Simulation summary

monoclinic ordered Rb₀.₅K₀.₅SbS₂ [C2, #5] by r2SCAN+rVV10 → electron mass 5° off the a-axis 0.45 m_e, electron m* (∥ b) 0.47 m_e, electron effective mass along a direction 5° from the reciprocal axis c* 4.1 m_e
monoclinic Cs₂SiTe₄ [C2/m, #12] by r2SCAN+rVV10 → electron m* (∥ b) 0.50 m_e, effective electron mass at 5° to the c direction 1.0 m_e, m_e* (5° from a*) 2.5 m_e
Rb4InBr5 [I4] by r2SCAN+rVV10 → effective mass of electrons in the (001) plane 49 m_e, electron effective mass along c 0.21 m_e
orthorhombic BaGdAgSe₃ [Cmcm, #63] by r2SCAN+rVV10 → electron mass parallel to the a-axis 0.50 m_e, electron m* (∥ b) 1.1 m_e, electron effective mass along c 1.2 m_e
trigonal Fr₃LaSb₂O₆ [P-3m1, #164] by r2SCAN → effective mass of electrons in the (001) plane 1.4 m_e, electron effective mass along c 24 m_e
Rb2TlTaS4 [I-4] by r2SCAN+rVV10 → effective mass of electrons in the (001) plane 0.93 m_e, electron effective mass along c 2.2 m_e
triclinic C₁₁H₁₁N₃O₄ [P-1, #2] by r2SCAN+rVV10 → electron effective mass at 3° from the b axis 1.6 m_e, m_e* (5° from a*) 5.4 m_e
rhombohedral Co₃VSe₄ [R3m, #160] by r2SCAN → effective mass of electrons in the (001) plane 4.3 m_e, electron effective mass along c 19 m_e
NaCuZrCl6 [P-31c] by r2SCAN+rVV10 → effective mass of electrons in the (001) plane 6.5 m_e
trigonal Cs₃Sb₂Br₉ [P-3m1, #164] by r2SCAN+rVV10 → effective mass of electrons in the (001) plane 0.44 m_e, electron effective mass along c 0.43 m_e
C2H4N6O [Pnn2] by r2SCAN+rVV10 → electron effective mass along c 2.2 m_e, electron m* (∥ b) 16 m_e
monoclinic LiSrYSe₃ [C2/m, #12] by r2SCAN+rVV10 → electron m* (∥ b) 0.28 m_e, electron effective mass along c 0.38 m_e, m_e* (⊥ bc) 0.94 m_e
hexagonal SrSe [P6₃/mmc, #194] by r2SCAN+rVV10 → effective mass of electrons in the (001) plane 0.41 m_e, electron effective mass along c 0.60 m_e
ErYO2Se [P3m1] by r2SCAN → effective mass of electrons in the (001) plane 0.60 m_e, electron effective mass along c 0.80 m_e
rhombohedral Mg₃WO₆ [R-3, #148] by r2SCAN → effective mass of electrons in the (001) plane 4.8 m_e, electron effective mass along c 3.2 m_e
monoclinic Sm₂DyYN₄ [P2/m, #10] by r2SCAN → electron m* (∥ b) 0.16 m_e, effective mass of electrons at an angle of 11° to [10−1] 0.17 m_e, effective mass of electrons at an angle of 11° to [101] 0.18 m_e
monoclinic Rb₄AuHBr₂ [P2/m, #10] by r2SCAN+rVV10 → electron m* (∥ b) 0.37 m_e, m_e* (2° from a*) 0.70 m_e, effective electron mass at 2° to the c direction 0.91 m_e
tetragonal YBiOSe₂ [P4/nmm, #129] by r2SCAN+rVV10 → effective mass of electrons in the (001) plane 0.14 m_e, electron effective mass along c 2.8 m_e
monoclinic C₆H₂Cl₃OTl [C2/c, #15] by r2SCAN+rVV10 → electron m* (∥ b) 0.57 m_e, electron effective mass along c 1.6 m_e
rhombohedral FrAcPo₂ [R-3m, #166] by r2SCAN+rVV10 → effective mass of electrons in the (001) plane 0.43 m_e, electron effective mass along c 0.58 m_e
orthorhombic KNaAl₂O(AsO₄)₂ [Pnma, #62] by r2SCAN → electron m* (∥ b) 0.44 m_e, electron mass parallel to the a-axis 0.49 m_e, electron effective mass along c 0.56 m_e
monoclinic As₂S₃ [C2/m, #12] by r2SCAN+rVV10 → electron m* (∥ b) 0.18 m_e, effective mass of electrons at an angle of 6° to [101] 1.4 m_e, effective mass of electrons at an angle of 15° to [10−1] 2.8 m_e
rhombohedral Th₃N₄ [R-3m, #166] by r2SCAN → effective mass of electrons in the (001) plane 1.1 m_e, electron effective mass along c 0.82 m_e
AgCrF6 [P-1] by r2SCAN+U → electron mass 42° off the a-axis 2.8 m_e, electron effective mass at 22° from the normal to the ac plane 8.2 m_e, m_e* (42° from a*) 24 m_e